{"compound": "KCa(N3)3", "space_group": "R-3m", "method": "r2SCAN+U, at the ground state's structure", "predicted position of the Eu(II) 5d state below the host CB edge [eV]": 0.78}